* RhUS3 in Pnma: r²SCAN largest sphere-integrated spin magnetic moment 1.97 μ_B, total energy of the lowest non-AM ordering minus that of the lowest AM ordering -15 meV per magnetic atom
* Rb3NaIrO6 in R-3c, No. 167: r²SCAN largest sphere-integrated spin magnetic moment 0.34 μ_B, total energy of the lowest non-AM ordering minus that of the lowest AM ordering -0.3 meV per magnetic atom
* RbAmW2O8 in C2/c, No. 15: r²SCAN largest sphere-integrated spin magnetic moment 5.42 μ_B
* Y2Co2SiC in Immm: r²SCAN largest sphere-integrated spin magnetic moment 0.82 μ_B
* CePa4O10 in I4/mmm, No. 139: r²SCAN largest sphere-integrated spin magnetic moment 0.84 μ_B
* Ti3Co4Cu in R-3m, No. 166: r²SCAN largest sphere-integrated spin magnetic moment 1.19 μ_B
* CaV4O10 in Pmm2, No. 25: r²SCAN+U largest sphere-integrated spin magnetic moment 0.69 μ_B, total energy of the lowest non-AM ordering minus that of the lowest AM ordering -5.2 meV per magnetic atom
* Gd3ReO8 in P21/c, No. 14: r²SCAN largest sphere-integrated spin magnetic moment 6.87 μ_B, total energy of the lowest non-AM ordering minus that of the lowest AM ordering -0.5 meV per magnetic atom
* Ba2NiRuO6 in P63/mmc, No. 194: r²SCAN+U largest sphere-integrated spin magnetic moment 1.49 μ_B, mean spin splitting ⟨ΔE_s⟩ of the filled bands (topmost 1 eV) 0.003 eV, average spin splitting within 1 eV above the conduction band minimum 0.00 eV, maximum current spin polarization 0.0 %, total energy of the lowest non-AM ordering minus that of the lowest AM ordering 1.1 meV per magnetic atom
* sodium cobalt(II) phosphate in Pnma, No. 62: r²SCAN+U largest sphere-integrated spin magnetic moment 2.59 μ_B, mean spin splitting ⟨ΔE_s⟩ of the filled bands (topmost 1 eV) 0.015 eV, average spin splitting within 1 eV above the conduction band minimum 0.004 eV, total energy of the lowest non-AM ordering minus that of the lowest AM ordering 0.8 meV per magnetic atom
* GdLuCu2O2S2 in P4mm, No. 99: r²SCAN largest sphere-integrated spin magnetic moment 6.84 μ_B